First-principles data

Crystal & Symmetry & Theory & Result \\
\hline
ZrPd5 & C2/m & r²SCAN & unscreened Drude plasma energy 4.19 eV; minimum Drude plasma frequency over polarization directions 3.46 eV; first (lowest) plasmon energy 8.84 eV; opaque-surface solar absorptance α$_{sol}$ 41 %; fraction of daylight transmitted by a 10-nm-thick film 16 %; hyperbolic spectral bandwidth Δ(ħω) 0.00 eV \\
CaLaPt$_4$Sn$_2$ & P-6m2 & r²SCAN & unscreened Drude plasma energy 5.12 eV; minimum Drude plasma frequency over polarization directions 4.09 eV; first (lowest) plasmon energy 12.70 eV; localised surface plasmon Q factor (−ε$_1$/ε$_2$) for 633 nm light 0.35; opaque-surface solar absorptance α$_{sol}$ 39 %; fraction of daylight transmitted by a 10-nm-thick film 42 % \\
Pd$_2$Pt$_3$Ag & P4/mmm & r²SCAN & unscreened Drude plasma energy 6.10 eV; minimum Drude plasma frequency over polarization directions 4.86 eV; localised surface plasmon Q factor (−ε$_1$/ε$_2$) for 633 nm light 0.89; opaque-surface solar absorptance α$_{sol}$ 24 %; fraction of daylight transmitted by a 10-nm-thick film 21 %; hyperbolic spectral bandwidth Δ(ħω) 0.00 eV \\
CrSi2-type WAl$_2$ & - & r²SCAN & unscreened Drude plasma energy 2.75 eV; minimum Drude plasma frequency over polarization directions 2.70 eV; first (lowest) plasmon energy 19.99 eV; localised surface plasmon Q factor (−ε$_1$/ε$_2$) for 633 nm light 0.02; opaque-surface solar absorptance α$_{sol}$ 49 %; fraction of daylight transmitted by a 10-nm-thick film 39 % \\
La2Pd3ZnP4 & P-4m2 & r²SCAN & unscreened Drude plasma energy 3.01 eV; minimum Drude plasma frequency over polarization directions 2.27 eV; first (lowest) plasmon energy 15.72 eV; opaque-surface solar absorptance α$_{sol}$ 49 %; fraction of daylight transmitted by a 10-nm-thick film 30 %; hyperbolic spectral bandwidth Δ(ħω) 0.00 eV \\
Nb$_6$RhZn & I4/mmm & r²SCAN & unscreened Drude plasma energy 3.79 eV; minimum Drude plasma frequency over polarization directions 3.20 eV; first (lowest) plasmon energy 11.63 eV; localised surface plasmon Q factor (−ε$_1$/ε$_2$) for 633 nm light 0.16; opaque-surface solar absorptance α$_{sol}$ 34 %; fraction of daylight transmitted by a 10-nm-thick film 14 % \\
Mg$_2$RuGa$_6$ & P-3m1 & r²SCAN & unscreened Drude plasma energy 4.13 eV; minimum Drude plasma frequency over polarization directions 3.92 eV; first (lowest) plasmon energy 14.72 eV; localised surface plasmon Q factor (−ε$_1$/ε$_2$) for 633 nm light 0.06; opaque-surface solar absorptance α$_{sol}$ 37 %; fraction of daylight transmitted by a 10-nm-thick film 18 % \\
Pd$_9$In$_2$Sb & P4/mmm & r²SCAN & unscreened Drude plasma energy 3.58 eV; minimum Drude plasma frequency over polarization directions 3.32 eV; localised surface plasmon Q factor (−ε$_1$/ε$_2$) for 633 nm light 0.32; opaque-surface solar absorptance α$_{sol}$ 36 %; fraction of daylight transmitted by a 10-nm-thick film 18 %; hyperbolic spectral bandwidth Δ(ħω) 0.00 eV \\
Ca$_3$Ag$_2$Sn & P-3m1 & r²SCAN & unscreened Drude plasma energy 3.16 eV; first (lowest) plasmon energy 10.90 eV; localised surface plasmon Q factor (−ε$_1$/ε$_2$) for 633 nm light 0.54; opaque-surface solar absorptance α$_{sol}$ 39 %; fraction of daylight transmitted by a 10-nm-thick film 43 %; hyperbolic spectral bandwidth Δ(ħω) 0.00 eV \\
ScNbSnC & P6$_3$mc & r²SCAN & unscreened Drude plasma energy 4.17 eV; minimum Drude plasma frequency over polarization directions 3.14 eV; first (lowest) plasmon energy 16.15 eV; opaque-surface solar absorptance α$_{sol}$ 48 %; fraction of daylight transmitted by a 10-nm-thick film 22 %; hyperbolic spectral bandwidth Δ(ħω) 0.00 eV \\
La$_2$Pd$_6$Si & Immm & r²SCAN & unscreened Drude plasma energy 2.63 eV; minimum Drude plasma frequency over polarization directions 2.37 eV; first (lowest) plasmon energy 11.34 eV; opaque-surface solar absorptance α$_{sol}$ 47 %; fraction of daylight transmitted by a 10-nm-thick film 30 %; hyperbolic spectral bandwidth Δ(ħω) 0.00 eV \\
BaNi$_2$P$_3$ & Cmcm & r²SCAN & unscreened Drude plasma energy 3.27 eV; minimum Drude plasma frequency over polarization directions 1.58 eV; first (lowest) plasmon energy 2.78 eV; transparency window width above the plasmon energy 0.00 eV; localised surface plasmon Q factor (−ε$_1$/ε$_2$) for 633 nm light 0.14; opaque-surface solar absorptance α$_{sol}$ 52 % \\